Calculated properties

r²SCAN+U run on Ag₂CoGaF₇ [#74] finished: magnitude of the Ga quadrupole coupling constant = 8.11 MHz, frequency of the uppermost Ga NQR line = 4.15 MHz
r²SCAN run on Zr₃Ni₂CuAl₃ [#189] finished: magnitude of the Ni quadrupole coupling constant = 11.4 MHz, frequency of the uppermost Ni NQR line = 5.70 MHz, principal component of the electric field gradient at the copper site = 1.40 ×10²¹ V/m², Cu-site field-gradient asymmetry parameter = 0.00, magnitude of the Cu quadrupole coupling constant = 7.45 MHz, frequency of the uppermost Cu NQR line = 3.73 MHz
r²SCAN run on VCr₂Ir₃ [#65] finished: magnitude of the Cr quadrupole coupling constant = 2.92 MHz, frequency of the uppermost Cr NQR line = 1.55 MHz
r²SCAN run on Mg₂In₆Ga [#12] finished: magnitude of the Ga quadrupole coupling constant = 14.3 MHz, frequency of the uppermost Ga NQR line = 7.22 MHz
r²SCAN run on CuMgInF6 [P42nm] finished: magnitude of the Mg quadrupole coupling constant = 3.13 MHz, frequency of the uppermost Mg NQR line = 0.899 MHz, principal component of the electric field gradient at the indium site = 4.49 ×10²¹ V/m², In-site field-gradient asymmetry parameter = 0.16, magnitude of the In quadrupole coupling constant = 83.7 MHz, frequency of the uppermost In NQR line = 13.9 MHz
r²SCAN run on NiCo₂PdTe₆ [#146] finished: magnitude of the Pd quadrupole coupling constant = 15.7 MHz, frequency of the uppermost Pd NQR line = 4.70 MHz
r²SCAN run on Zr₂AuZn₆ [#164] finished: magnitude of the Zn quadrupole coupling constant = 5.58 MHz, frequency of the uppermost Zn NQR line = 1.48 MHz
r²SCAN run on SrPdV₂O₈ [#164] finished: magnitude of the V quadrupole coupling constant = 0.623 MHz, frequency of the uppermost V NQR line = 0.134 MHz
r²SCAN+rVV10 run on KInSiS4 [Cmcm] finished: magnitude of the In quadrupole coupling constant = 118 MHz, frequency of the uppermost In NQR line = 19.6 MHz, principal component of the electric field gradient at the silicon site = -0.38 ×10²¹ V/m², Si-site field-gradient asymmetry parameter = 0.81
r²SCAN run on Cr₂IrAl₂B₂ [#65] finished: magnitude of the Al quadrupole coupling constant = 1.47 MHz, frequency of the uppermost Al NQR line = 0.425 MHz, principal component of the electric field gradient at the boron site = 0.34 ×10²¹ V/m², magnitude of the B quadrupole coupling constant = 0.331 MHz, frequency of the uppermost B NQR line = 0.167 MHz
r²SCAN run on BaSr₂Al₂Sn₂ [#71] finished: magnitude of the Sr quadrupole coupling constant = 1.17 MHz, frequency of the uppermost Sr NQR line = 0.184 MHz, principal component of the electric field gradient at the aluminum site = -1.18 ×10²¹ V/m², Al-site field-gradient asymmetry parameter = 0.05, magnitude of the Al quadrupole coupling constant = 4.18 MHz, frequency of the uppermost Al NQR line = 1.25 MHz
r²SCAN run on CoNi₂Sn₄ [#12] finished: magnitude of the Ni quadrupole coupling constant = 11.0 MHz, frequency of the uppermost Ni NQR line = 5.50 MHz